DFT results

tetragonal NaBiWMoO<sub>8</sub> (I-4) by r²SCAN shifted to the HSE06 gap + spin-orbit coupling -> refractive index at 589 nm (E ⊥ c) 2.34, refractive index n<sub>c</sub> at 589 nm 2.27
monoclinic Cs<sub>3</sub>Ce<sub>2</sub>ScTe<sub>6</sub> (C2/m) by r²SCAN+rVV10 -> main component V<sub>zz</sub> of the EFG tensor at Sc 0.23 ×10²¹ V/m², Sc quadrupolar asymmetry parameter η<sub>Q</sub> 0.50, Sc quadrupolar coupling constant C<sub>Q</sub> (absolute value) 1.25 MHz, highest ν<sub>NQR</sub>(Sc) 0.260 MHz
orthorhombic Ra<sub>2</sub>PtH<sub>6</sub> (Cmce) by DFT-r2SCAN -> energy above the hull (EAH) 0.0 meV/atom, cohesive energy 3.12 eV/atom, calculated density 7.61 g/cm³, formation enthalpy with spin-orbit coupling -0.604 eV/atom
monoclinic Sr<sub>3</sub>Si<sub>2</sub>P<sub>4</sub> (C2/c) by r²SCAN + spin-orbit coupling (remark: The undoped crystal's own electrons and holes change the coefficient by 10 μV/K or more up to 10¹⁸ per cm³ at 900 K, and the second set's often at heavier doping and lower temperature too. Those values hang on the gap, and on giving electrons and holes the same relaxation time. r2SCAN usually makes a gap too narrow. HSE06 gives these bands a gap of 1.56 eV) -> electrical conductivity per relaxation time σ/τ of the undoped material at 600 K 8.3e-05 ×10¹⁸ per Ω m s, electrical conductivity per relaxation time σ/τ of the undoped material at 900 K 0.0071 ×10¹⁸ per Ω m s
orthorhombic Sr<sub>2</sub>CdAs<sub>2</sub> (Cmc2<sub>1</sub>), T/K = 300 by r²SCAN+rVV10 -> κ<sub>L</sub> along a 2.6 W/(m·K), κ<sub>L</sub> along b 1.5 W/(m·K), lattice thermal conductivity κ<sub>l</sub> in the c direction 1.9 W/(m·K)
monoclinic ordered BeGeAs<sub>1.5</sub>P<sub>0.5</sub> (C2), T/K = 600 by DFT-r2SCAN -> κ<sub>L</sub> along a 18 W/(m·K), κ<sub>L</sub> along b 19 W/(m·K), lattice thermal conductivity κ<sub>l</sub> in the c direction 18 W/(m·K)
KCoVSe3 (P21/m) by DFT-r2SCAN -> conduction-band effective mass along b 7.3 m_e, effective electron mass in the c direction 17 m_e
wolframite-type MgMoO<sub>4</sub>, (001)-oriented surface, t<sub>film</sub> = 9.8 Å by r²SCAN+rVV10 -> conduction band minimum below the vacuum level 4.88 eV
monoclinic VW<sub>4</sub>Mo (C2/m) by DFT-r2SCAN -> V 3d PDOS at E<sub>F</sub> (states/eV/V atom) 0.51, W 5d PDOS at E<sub>F</sub> (states/eV/W atom) 0.28, Mo 4d PDOS at E<sub>F</sub> (states/eV/Mo atom) 0.32
tetragonal TaNb<sub>4</sub>Zn (P4/mmm) by DFT-r2SCAN -> N(E<sub>F</sub>) 0.94 per eV per atom
monoclinic Sr<sub>3</sub>La<sub>2</sub>YTe<sub>6</sub> (C2/m) by r²SCAN+rVV10 -> main component V<sub>zz</sub> of the EFG tensor at La -0.33 ×10²¹ V/m², La quadrupolar asymmetry parameter η<sub>Q</sub> 0.77, La quadrupolar coupling constant C<sub>Q</sub> (absolute value) 1.64 MHz, highest ν<sub>NQR</sub>(La) 0.329 MHz, main component V<sub>zz</sub> of the EFG tensor at Y -0.88 ×10²¹ V/m², Y quadrupolar asymmetry parameter η<sub>Q</sub> 0.03
2H-WSe2 (P63/mmc), Rh on W's site by r²SCAN+rVV10 with HSE06 band edges -> number of unpaired electrons in the +1 charge state 0.00, number of unpaired electrons in the -1 charge state 0.00, number of unpaired electrons in the -2 charge state 1
orthorhombic Co<sub>2</sub>Ir (Cmcm) by DFT-r2SCAN -> elastic modulus c<sub>44</sub> 68.4 GPa, elastic modulus c<sub>55</sub> 117 GPa, elastic modulus c<sub>66</sub> 100 GPa
cubic K<sub>3</sub>TaPo<sub>4</sub> (I-43m) by r²SCAN+rVV10 -> DOS effective mass m<sub>d</sub>* of the conduction band 1.5 m_e, conduction band effective density of states N<sub>c</sub> at 300 K 4.5e+19 cm⁻³, energy separation between the two lowest conduction bands 0.00 eV, m<sub>h</sub> 0.68 m_e, hole density-of-states effective mass 1.4 m_e, effective density of states for holes at T = 300 K 4.2e+19 cm⁻³
ThCr2Si2-type TlCo<sub>2</sub>Se<sub>2</sub> by DFT-r2SCAN -> Curie–Weiss θ 618 K
Ba4SeS3 (Cmmm), N on S's site, site 2d at 0 0 0.5, in the growth that favours it most by r²SCAN+rVV10 with HSE06 band edges -> formation energy at the VBM for charge state +2 -0.10 eV, formation energy at the VBM for charge state 0 1.53 eV, formation energy at the VBM for charge state -1 3.43 eV
CsScGeBr6 (P312) by DFT-PBEsol (remark: doubtful) -> m<sub>h</sub>* (harmonic average over directions) 6.096 m_e
orthorhombic CaPt<sub>3</sub>O<sub>6</sub> (Cmmm), electrons as charge carriers by HSE06 + spin-orbit coupling -> Seebeck coefficient at 300 K and a carrier concentration of 1e+18 cm⁻³ -618 μV/K, Seebeck coefficient at 300 K and a carrier concentration of 1e+19 cm⁻³ -421 μV/K, Seebeck coefficient at 300 K and a carrier concentration of 1e+20 cm⁻³ -232 μV/K, Seebeck coefficient at 300 K and a carrier concentration of 1e+21 cm⁻³ -91 μV/K
rhombohedral NaSbSeS (R3m) by DFT-r2SCAN -> DOS effective mass m<sub>d</sub>* of the conduction band 0.34 m_e, conduction band effective density of states N<sub>c</sub> at 300 K 4.9e+18 cm⁻³, energy separation between the two lowest conduction bands 1.13 eV, m<sub>h</sub> 0.90 m_e, hole density-of-states effective mass 5.7 m_e, effective density of states for holes at T = 300 K 3.4e+20 cm⁻³
Ta2TiMoSi4 (Pmm2) by DFT-PBEsol -> atomic volume 15.1 A^3/atom
hexagonal LiCa<sub>2</sub>AgP<sub>2</sub> (P-6m2) by SevenNet-0 (machine-learned potential) -> lowest ω<sub>opt</sub>(Γ) (< 0 if imaginary) 27.00 1/cm
tetragonal K<sub>7</sub>O<sub>2</sub>IBr<sub>2</sub> (I4/mmm) by r²SCAN+rVV10 -> NN K–O separation 2.52 Å, NN K–Br separation 3.29 Å, NN K–I separation 3.66 Å
cubic TaW<sub>7</sub> (Im-3m) by DFT-r2SCAN -> Ta 5d PDOS at E<sub>F</sub> (states/eV/Ta atom) 0.23, W 5d PDOS at E<sub>F</sub> (states/eV/W atom) 0.30
Fm-3m KCl(110) on P3121 GeO2(10-11) by r²SCAN+rVV10 -> shortest distance across the interface 2.20 Å